Simulation summary

Ca3HoSb3 (Cc)
functional: r2SCAN+rVV10 shifted to the HSE06 gap
remark: 4f levels left out
computed onset above band gap: 0.32 eV
onset of direct absorption at 10 per μm: 1.66 eV
direct absorption at 589 nm: 36 per μm
efficiency of an ideal solar cell 0.5 μm thick by direct absorption: 22.3 %